First-principles data

Cl1 I3 Mn2 in No. 12 | r2SCAN+U+rVV10 | unit-cell volume 777.1 Å³ | number of formula units Z 4